Computed values

- β-Ga2O3, (Ca_Ga + In_Ga) complex: PBE0 E(+1/0) - E_VBM 0.85 eV, E(0/-1) - E_VBM 1.16 eV
- K2ZrF6 (C2/c): r2SCAN meta-GGA second-order elastic constant C44 18.5 GPa, second-order elastic constant C55 23.5 GPa, second-order elastic constant C66 20.1 GPa, second-order elastic constant C15 0.5 GPa, second-order elastic constant C25 -8.6 GPa, second-order elastic constant C35 -7.8 GPa
- Pd6AgZn5 (Immm): r2SCAN meta-GGA mean imaginary part of the interband dielectric function from 800 to 2500 nm 16
- SrEu2(PO4)2 (R-3m): r2SCAN meta-GGA distance between the nearest phosphorus and oxygen atoms 1.53 Å, distance between the nearest europium and oxygen atoms 2.45 Å, distance between the nearest strontium and oxygen atoms 2.57 Å
- ScFe4Ga4Al4 (I4/mmm): vdW-DF-C09 mean density of states in a window of roughly ±0.4 eV centred on E_F 0.581 states/eV per atom, spin polarization ratio near the Fermi energy -23.50 %, largest local magnetic moment (spin contribution) 1.331 Bohr magnetons
- BaSiP2 (I-42d), (110) surface: r2SCAN meta-GGA E_surf 0.53 J/m2
- Y2Co2Sn (C2/c): r2SCAN meta-GGA DOS(E_F) (with SOC) 0.45 per eV per atom
- chalcopyrite ZnGeP2, point defect P_i: r2SCAN with HSE06 band edges PL band width W(300 K) for hole capture by the -1 state 0.25 eV